Simulation summary

At the DFT (r2SCAN) level, TmRu2 (space group P63/mmc) shows an interband imaginary permittivity ε″ at 3 eV of 20 and an interband imaginary permittivity ε″ at 5 eV of 7.4.
According to DFT (r2SCAN), Sc₃Mg₂Zn₂ (space group C2/m) has an interband imaginary permittivity ε″ at 3 eV of 10 and an interband imaginary permittivity ε″ at 5 eV of 9.3.
According to DFT (r2SCAN), Ca₁₂PdZn₆ (space group Im3̄) has an interband imaginary permittivity ε″ at 3 eV of 2.9 and an interband imaginary permittivity ε″ at 5 eV of 2.6.
At the r2SCAN+rVV10 level, La₄YP₅ (space group I4/m) shows an interband imaginary permittivity ε″ at 3 eV of 8.0 and an interband imaginary permittivity ε″ at 5 eV of 7.7.
At the DFT (r2SCAN) level, YTiFe₄ (space group F4̄3m) shows an interband imaginary permittivity ε″ at 0.5 eV of 29, an interband imaginary permittivity ε″ at 0.75 eV of 39, an interband imaginary permittivity ε″ at 1 eV of 54, an interband imaginary permittivity ε″ at 1.25 eV of 34, an interband imaginary permittivity ε″ at 1.5 eV of 38 and an interband imaginary permittivity ε″ at 2 eV of 26.
At the DFT (r2SCAN) level, Y3P2Te (space group P-3m1) shows an interband imaginary permittivity ε″ at 0.5 eV of 0.24, an interband imaginary permittivity ε″ at 0.75 eV of 1.5, an interband imaginary permittivity ε″ at 1 eV of 15, an interband imaginary permittivity ε″ at 1.25 eV of 9.5, an interband imaginary permittivity ε″ at 1.5 eV of 5.0 and an interband imaginary permittivity ε″ at 2 eV of 4.1.
At the DFT (r2SCAN) level, ZrCo₂B₂ (space group P2₁/m) shows an interband imaginary permittivity ε″ at 0.5 eV of 73, an interband imaginary permittivity ε″ at 0.75 eV of 43, an interband imaginary permittivity ε″ at 1 eV of 39, an interband imaginary permittivity ε″ at 1.25 eV of 33, an interband imaginary permittivity ε″ at 1.5 eV of 31 and an interband imaginary permittivity ε″ at 2 eV of 24.
At the DFT (r2SCAN) level, SrNi₂Al₉ (space group I4₁/amd) shows an interband imaginary permittivity ε″ at 3 eV of 17 and an interband imaginary permittivity ε″ at 5 eV of 6.4.
According to DFT (r2SCAN), BaMg₆Ga₄ (space group P6̄m2) has an interband imaginary permittivity ε″ at 0.5 eV of 74, an interband imaginary permittivity ε″ at 0.75 eV of 53, an interband imaginary permittivity ε″ at 1 eV of 47, an interband imaginary permittivity ε″ at 1.25 eV of 38, an interband imaginary permittivity ε″ at 1.5 eV of 33 and an interband imaginary permittivity ε″ at 2 eV of 37.
At the DFT (r2SCAN) level, TiMo₂CoP₄ (space group P3̄m1) shows an interband imaginary permittivity ε″ at 3 eV of 14 and an interband imaginary permittivity ε″ at 5 eV of 11.
According to DFT (r2SCAN), Ta₂RuPt (space group P4/mmm) has an interband imaginary permittivity ε″ at 0.5 eV of 68, an interband imaginary permittivity ε″ at 0.75 eV of 21, an interband imaginary permittivity ε″ at 1 eV of 14, an interband imaginary permittivity ε″ at 1.25 eV of 11, an interband imaginary permittivity ε″ at 1.5 eV of 14 and an interband imaginary permittivity ε″ at 2 eV of 22.
At the DFT (r2SCAN) level, LaCuGa₂ (space group Cmcm) shows an interband imaginary permittivity ε″ at 0.5 eV of 22, an interband imaginary permittivity ε″ at 0.75 eV of 52, an interband imaginary permittivity ε″ at 1 eV of 44, an interband imaginary permittivity ε″ at 1.25 eV of 27, an interband imaginary permittivity ε″ at 1.5 eV of 34 and an interband imaginary permittivity ε″ at 2 eV of 29.